{"formula": "SrAuCuSi2", "sg": "F222", "xc": "HSE12s", "mean atomic volume [Å³/atom]": 18.7}